First-principles data

Ti2VO6H (P21/c, no. 14) | r²SCAN+U shifted to the HSE06 gap | calculated onset–gap separation (E_onset − E_gap): 0.20 eV | E_onset (direct absorption, α = 10/μm): 2.92 eV | absorption coefficient at 589 nm from direct transitions: 0.00 per μm | ideal PCE at 0.5 μm absorber thickness (direct transitions only): 10.0 %
CaRu2O6 (Pnma) | r²SCAN shifted to the HSE06 gap | calculated onset–gap separation (E_onset − E_gap): 0.05 eV | E_onset (direct absorption, α = 10/μm): 1.91 eV | absorption coefficient at 589 nm from direct transitions: 25 per μm | ideal PCE at 0.5 μm absorber thickness (direct transitions only): 31.2 %
Ho2NdRb3Te6 (C2/m, no. 12) | r²SCAN+rVV10 shifted to the HSE06 gap (remark: 4f levels left out) | calculated onset–gap separation (E_onset − E_gap): 0.88 eV | E_onset (direct absorption, α = 10/μm): 2.91 eV | absorption coefficient at 589 nm from direct transitions: 0.00 per μm | ideal PCE at 0.5 μm absorber thickness (direct transitions only): 4.7 %
NaAg2SbS4 (I-42m) | r²SCAN+rVV10 shifted to the HSE06 gap | calculated onset–gap separation (E_onset − E_gap): 0.07 eV | E_onset (direct absorption, α = 10/μm): 2.48 eV | absorption coefficient at 589 nm from direct transitions: 4.1 per μm | ideal PCE at 0.5 μm absorber thickness (direct transitions only): 23.8 %
UHo3Cs3S8 (R-3m, no. 166) | r²SCAN+rVV10 shifted to the HSE06 gap (remark: 4f levels left out) | calculated onset–gap separation (E_onset − E_gap): 0.01 eV | E_onset (direct absorption, α = 10/μm): 4.65 eV | absorption coefficient at 589 nm from direct transitions: 0.00 per μm | ideal PCE at 0.5 μm absorber thickness (direct transitions only): 5.5 %
Al3Bi5Cl12 (R-3c, no. 167) | r²SCAN shifted to the HSE06 gap + SOC | calculated onset–gap separation (E_onset − E_gap): 0.01 eV | E_onset (direct absorption, α = 10/μm): 2.91 eV | absorption coefficient at 589 nm from direct transitions: 8.5 per μm | ideal PCE at 0.5 μm absorber thickness (direct transitions only): 13.4 %
InYSe3 (R3m, no. 160) | r²SCAN+rVV10 shifted to the HSE06 gap | calculated onset–gap separation (E_onset − E_gap): 0.17 eV | E_onset (direct absorption, α = 10/μm): 2.84 eV | absorption coefficient at 589 nm from direct transitions: 3.0 per μm | ideal PCE at 0.5 μm absorber thickness (direct transitions only): 26.4 %
C34H28CoN4O10 (P-1, no. 2) | r²SCAN+rVV10 shifted to the HSE06 gap | calculated onset–gap separation (E_onset − E_gap): 0.06 eV | E_onset (direct absorption, α = 10/μm): 2.91 eV | absorption coefficient at 589 nm from direct transitions: 0.00 per μm | ideal PCE at 0.5 μm absorber thickness (direct transitions only): 7.3 %
WLiKF6 (C2/c, no. 15) | r²SCAN+U shifted to the HSE06 gap | calculated onset–gap separation (E_onset − E_gap): 3.89 eV | E_onset (direct absorption, α = 10/μm): 6.69 eV | absorption coefficient at 589 nm from direct transitions: 0.00 per μm | ideal PCE at 0.5 μm absorber thickness (direct transitions only): 1.1 %
Ag2P3 (C2/m, no. 12) | r²SCAN shifted to the HSE06 gap | calculated onset–gap separation (E_onset − E_gap): 0.60 eV | E_onset (direct absorption, α = 10/μm): 2.00 eV | absorption coefficient at 589 nm from direct transitions: 13 per μm | ideal PCE at 0.5 μm absorber thickness (direct transitions only): 16.1 %
Al2PbSe2S2 (Cccm, no. 66) | r²SCAN shifted to the HSE06 gap + SOC | calculated onset–gap separation (E_onset − E_gap): 0.14 eV | E_onset (direct absorption, α = 10/μm): 2.81 eV | absorption coefficient at 589 nm from direct transitions: 0.00 per μm | ideal PCE at 0.5 μm absorber thickness (direct transitions only): 11.4 %
ReBrCl3 (C2/m, no. 12) | r²SCAN+rVV10 shifted to the HSE06 gap | calculated onset–gap separation (E_onset − E_gap): 0.20 eV | E_onset (direct absorption, α = 10/μm): 2.60 eV | absorption coefficient at 589 nm from direct transitions: 0.00 per μm | ideal PCE at 0.5 μm absorber thickness (direct transitions only): 12.6 %
PbMnNpO5 (P-1) | r²SCAN+U shifted to the HSE06 gap | calculated onset–gap separation (E_onset − E_gap): 0.15 eV | E_onset (direct absorption, α = 10/μm): 3.13 eV | absorption coefficient at 589 nm from direct transitions: 0.00 per μm | ideal PCE at 0.5 μm absorber thickness (direct transitions only): 9.4 %
NiSi64 (R-3m, no. 166) | r²SCAN shifted to the HSE06 gap | calculated onset–gap separation (E_onset − E_gap): 0.89 eV | E_onset (direct absorption, α = 10/μm): 2.83 eV | absorption coefficient at 589 nm from direct transitions: 3.0 per μm | ideal PCE at 0.5 μm absorber thickness (direct transitions only): 14.9 %
TlInO3 (R-3) | r²SCAN shifted to the HSE06 gap | calculated onset–gap separation (E_onset − E_gap): 0.54 eV | E_onset (direct absorption, α = 10/μm): 2.56 eV | absorption coefficient at 589 nm from direct transitions: 5.0 per μm | ideal PCE at 0.5 μm absorber thickness (direct transitions only): 20.7 %
Cd4KSbP2 (R-3m, no. 166) | r²SCAN+rVV10 shifted to the HSE06 gap | calculated onset–gap separation (E_onset − E_gap): 0.96 eV | E_onset (direct absorption, α = 10/μm): 1.71 eV | absorption coefficient at 589 nm from direct transitions: 36 per μm | ideal PCE at 0.5 μm absorber thickness (direct transitions only): 6.9 %
Se2Br2 (Aea2) | r²SCAN+rVV10 shifted to the HSE06 gap | calculated onset–gap separation (E_onset − E_gap): 0.39 eV | E_onset (direct absorption, α = 10/μm): 2.63 eV | absorption coefficient at 589 nm from direct transitions: 0.00 per μm | ideal PCE at 0.5 μm absorber thickness (direct transitions only): 9.0 %
Nd3BeCrS7 (P63) | r²SCAN shifted to the HSE06 gap (remark: 4f levels left out) | calculated onset–gap separation (E_onset − E_gap): 0.07 eV | E_onset (direct absorption, α = 10/μm): 2.82 eV | absorption coefficient at 589 nm from direct transitions: 0.00 per μm | ideal PCE at 0.5 μm absorber thickness (direct transitions only): 18.4 %
Ca2AsAt (R-3m, no. 166) | r²SCAN+rVV10 shifted to the HSE06 gap | calculated onset–gap separation (E_onset − E_gap): 0.11 eV | E_onset (direct absorption, α = 10/μm): 2.68 eV | absorption coefficient at 589 nm from direct transitions: 0.00 per μm | ideal PCE at 0.5 μm absorber thickness (direct transitions only): 13.8 %
Pu2SrRb2O7 (I4/mmm, no. 139) | r²SCAN shifted to the HSE06 gap | calculated onset–gap separation (E_onset − E_gap): 0.23 eV | E_onset (direct absorption, α = 10/μm): 3.36 eV | absorption coefficient at 589 nm from direct transitions: 0.00 per μm | ideal PCE at 0.5 μm absorber thickness (direct transitions only): 8.8 %
Na4Pa3NpN8 (R-3m) | r²SCAN shifted to the HSE06 gap | calculated onset–gap separation (E_onset − E_gap): 0.20 eV | E_onset (direct absorption, α = 10/μm): 3.39 eV | absorption coefficient at 589 nm from direct transitions: 0.00 per μm | ideal PCE at 0.5 μm absorber thickness (direct transitions only): 10.9 %
W2MoTe2Se4 (P3m1) | r²SCAN shifted to the HSE06 gap + SOC | calculated onset–gap separation (E_onset − E_gap): 0.70 eV | E_onset (direct absorption, α = 10/μm): 1.75 eV | absorption coefficient at 589 nm from direct transitions: 17 per μm | ideal PCE at 0.5 μm absorber thickness (direct transitions only): 10.9 %
ZnCdSe2 (P3m1, no. 156) | r²SCAN+rVV10 shifted to the HSE06 gap | calculated onset–gap separation (E_onset − E_gap): 0.06 eV | E_onset (direct absorption, α = 10/μm): 3.42 eV | absorption coefficient at 589 nm from direct transitions: 3.2 per μm | ideal PCE at 0.5 μm absorber thickness (direct transitions only): 25.1 %
Mn5Fe(PO4)6 (P1) | r²SCAN+U shifted to the HSE06 gap | calculated onset–gap separation (E_onset − E_gap): 0.13 eV | E_onset (direct absorption, α = 10/μm): 2.55 eV | absorption coefficient at 589 nm from direct transitions: 0.58 per μm | ideal PCE at 0.5 μm absorber thickness (direct transitions only): 18.4 %
TiICl2 (Amm2, no. 38) | r²SCAN+U+rVV10 shifted to the HSE06 gap | calculated onset–gap separation (E_onset − E_gap): 0.05 eV | E_onset (direct absorption, α = 10/μm): 2.94 eV | absorption coefficient at 589 nm from direct transitions: 0.00 per μm | ideal PCE at 0.5 μm absorber thickness (direct transitions only): 11.9 %
NpHgPbCl6 (P-31c, no. 163) | r²SCAN+rVV10 shifted to the HSE06 gap | calculated onset–gap separation (E_onset − E_gap): 0.05 eV | E_onset (direct absorption, α = 10/μm): 1.51 eV | absorption coefficient at 589 nm from direct transitions: 1.8 per μm | ideal PCE at 0.5 μm absorber thickness (direct transitions only): 17.5 %
NiTl2Li3O6 (C2/m, no. 12) | r²SCAN+U shifted to the HSE06 gap | calculated onset–gap separation (E_onset − E_gap): 0.23 eV | E_onset (direct absorption, α = 10/μm): 3.10 eV | absorption coefficient at 589 nm from direct transitions: 0.00 per μm | ideal PCE at 0.5 μm absorber thickness (direct transitions only): 12.1 %
Te2Br (Cm) | r²SCAN+rVV10 shifted to the HSE06 gap | calculated onset–gap separation (E_onset − E_gap): 0.08 eV | E_onset (direct absorption, α = 10/μm): 1.22 eV | absorption coefficient at 589 nm from direct transitions: 29 per μm | ideal PCE at 0.5 μm absorber thickness (direct transitions only): 30.3 %
bismuth copper oxysulfide (BiCuOS) (P4/nmm, no. 129) | r²SCAN shifted to the HSE06 gap + SOC | calculated onset–gap separation (E_onset − E_gap): 0.15 eV | E_onset (direct absorption, α = 10/μm): 1.84 eV | absorption coefficient at 589 nm from direct transitions: 26 per μm | ideal PCE at 0.5 μm absorber thickness (direct transitions only): 27.6 %
PdCoCs2O4 (C2/m, no. 12) | r²SCAN+U+rVV10 shifted to the HSE06 gap | calculated onset–gap separation (E_onset − E_gap): 0.06 eV | E_onset (direct absorption, α = 10/μm): 2.32 eV | absorption coefficient at 589 nm from direct transitions: 0.00 per μm | ideal PCE at 0.5 μm absorber thickness (direct transitions only): 14.7 %
Li6BiP (R-3m) | r²SCAN shifted to the HSE06 gap + SOC | calculated onset–gap separation (E_onset − E_gap): 1.64 eV | E_onset (direct absorption, α = 10/μm): 2.73 eV | absorption coefficient at 589 nm from direct transitions: 0.92 per μm | ideal PCE at 0.5 μm absorber thickness (direct transitions only): 2.6 %
GdSbO2Br2 (P4mm, no. 99) | r²SCAN+rVV10 shifted to the HSE06 gap | calculated onset–gap separation (E_onset − E_gap): 0.84 eV | E_onset (direct absorption, α = 10/μm): 3.78 eV | absorption coefficient at 589 nm from direct transitions: 0.00 per μm | ideal PCE at 0.5 μm absorber thickness (direct transitions only): 1.6 %